Calculated properties

Calculations on GaFe$_{14}$Mn (space group Cmmm) with DFT (r2SCAN) yield a shear modulus G of 53 GPa.

With DFT (r2SCAN), we obtain for a Rh$_3$Te$_2$/AlGaN$_2$ (000$\bar{1}$) Schottky contact an interfacial energy per unit area (γ$_{int}$) of 2.17 J/m^2.

Calculations on FeAsO$_4$ (space group P$\bar{1}$) with r2SCAN+U yield a ΔE to next VB (same spin) of 0.00 eV.

Calculations on BN (space group P6$_3$/mmc) with DFT (r2SCAN) yield a compression modulus of 130 GPa. Experiment gives it a bulk modulus of 36.5 GPa (hexagonal (graphite-like), 300 K).

Calculations on Cu$_6$Rh (space group R$\bar{3}$m) with DFT (r2SCAN) yield an absorptive part ε$_2$ of the interband dielectric function averaged from 800 to 2500 nm of 50.

With DFT (r2SCAN), we obtain for the (111) surface of SnHf (space group P2$_1$3) (terminated by Hf over 3 Sn) a vacuum work function of 3.71 eV.

With r2SCAN+rVV10, we obtain for YLaNBr$_3$ (space group C2/m) an electric field gradient V$_{zz}$ at La of 10.2 ×10²¹ V/m², a La quadrupolar asymmetry parameter η$_Q$ of 0.91, a size of the La NMR quadrupolar coupling C$_Q$ of 50.8 MHz, a maximum lanthanum nuclear quadrupole resonance (NQR) frequency of 9.90 MHz, an electric field gradient V$_{zz}$ at Y of 10.6 ×10²¹ V/m² and an Y quadrupolar asymmetry parameter η$_Q$ of 0.41.

With r2SCAN+U, we obtain for AgMgPuCl6 (space group P-31c) a Pu-site μ$_{spin}$ magnitude (incl. SOC) of 4.56 μB and a total spin mag. moment incl. SO coupling of 4.86 μB per formula unit.